DFT results

MoNb₃N₄ (space group P6̄m2) / r²SCAN / volume of the unit cell (8 atoms) 83.99 Å³
ZnCa₄O₅ (space group R3̄m) / r²SCAN / volume of the unit cell (hexagonal axes, 30 atoms) 384.9 Å³
Tc2P3 (space group C2/m) / r²SCAN / volume of the unit cell (20 atoms) 286.8 Å³
Al₂PtPd₃Y₂ (space group P3m1) / r²SCAN / volume of the unit cell (Z = 1) 149.6 Å³
LiIn₂Ge (space group F4̄3m) / r²SCAN / volume of the unit cell 351.2 Å³ / number of formula units Z 4 / volume per atom 21.95 Å³
rubidium metaborate (RbBO₂) (space group R3̄c) / r²SCAN / volume of the unit cell (hexagonal axes) 1161 Å³ / number of formula units Z 18
B1 hafnium mononitride / LAK / volume of the unit cell (8 atoms) 94.11 Å³ / volume per atom 11.76 Å³
VRu3 (space group Pm-3m) / r²SCAN / volume of the unit cell 53.80 Å³ / number of formula units Z 1 / volume per atom 13.45 Å³
Al₁₅InRu₈Co₈ (space group P4/nmm) / r²SCAN / volume of the unit cell 807.7 Å³ / number of formula units Z 2
CuLi₃S₄ (space group I4̄2m) / r²SCANh / volume of the unit cell (Z = 2) 318.9 Å³
Pd₂KH (space group Fd3̄m) / GGA-PBEsol / volume of the unit cell 535.0 Å³ / number of formula units Z 8 / volume per atom 16.72 Å³
ScTlP₂S₆ (space group Fdd2) / r²SCAN+rVV10 / volume of the unit cell 2195 Å³ / number of formula units Z 8